DFT results

At the r2SCAN with hybrid band edges level, a-Si₀.₆Al₀.₄O₀.₇₂N₀.₇₂/GaN (remark: a learned potential made the glass; this method failed a lab check: barrier for electrons) shows a conduction band discontinuity (Si₀.₆Al₀.₄O₀.₇₂N₀.₇₂ relative to GaN) of 2.841 eV.
According to r²SCAN, Y₃AgIn (No. 63) has an Y 4d electron count per atom (filled states) of 2.0, a band center ε_4d − EF of occupied Y states of -1.58 eV, an Ag 4d electron count per atom (filled states) of 9.8, a band center ε_4d − EF of occupied Ag states of -5.02 eV, an In 5s electron count per atom (filled states) of 1.2 and a band center ε_5s − EF of occupied In states of -5.85 eV.
At the r²SCAN level, FeNi₆Zn₂ (No. 189) shows a magnetization M of 0.61 μ_B/atom.
At the r²SCAN level, Na₄Ce₃PuS₈ (No. 166) shows a convex hull distance ΔE_hull of 0.0 meV per atom, an E_coh of 4.75 eV/atom, a density ρ of 4.27 g/cc and a ΔEf with SOC of -2.048 eV/atom.
At the r²SCAN level, ScRuRhGe (No. 216) shows a shear modulus of 100 GPa, a modulus of elasticity of 257 GPa, a Poisson's ratio (μ) of 0.28, a density ρ of 9.13 g/cc, a bulk modulus of elasticity of 199 GPa and a universal elastic anisotropy index of 0.01.
At the RPA@r2SCAN level, Ti₂VAu (No. 123) shows a ΔE (vs. P42/mmc phase) of 12.67 meV per atom.
At the AM05 level, Ba₂YAgO₄ (No. 123) shows a calculated minimum direct energy gap of 2.184 eV.
At the HSE06+D3 level, TlIn₇P₈S₃₂ (No. 3) shows a calculated Eg (with SOC) of 2.93 eV, a density ρ of 3.41 g/cc and an E_hull (compound itself excluded from the hull) of 14 meV per atom.
At the r²SCAN level, Sr2PdPtAl4 (Amm2) shows a Sr-4d N(EF) per eV per Sr atom of 0.49, a Pd-4d N(EF) per eV per Pd atom of 0.14, a Pt-5d N(EF) per eV per Pt atom of 0.18 and an Al-3p N(EF) per eV per Al atom of 0.44.
At the r2SCAN with HSE06 band edges level, substitutional F on the O site in Li₇TaO₆ (No. 146) (9b (0.05 0.68 0.09), allowed μi giving the lowest defect E_form) shows a defect formation energy with EF halfway between the VBM and CBM of -0.20 eV.
At the r²SCAN level, Sr₅Zn₂Bi (No. 140) shows a plasma frequency ωp of 2.13 eV, an rms Fermi velocity ⟨v_F²⟩^(1/2) of 2.90 ×10⁵ m/s, an interconnect figure of merit ρλ of 36.1 ×10⁻¹⁶ Ω m², a lowest free-carrier plasma energy of 1.50 eV, a maximum plasma frequency of 2.38 eV and a resistivity–mean free path product along the best axis of 31.0 ×10⁻¹⁶ Ω m².
According to HISS+SOC, Pt₆GaGe (No. 121) has a mean density of states in a window of roughly ±0.2 eV centred on EF of 0.422 states/eV per atom.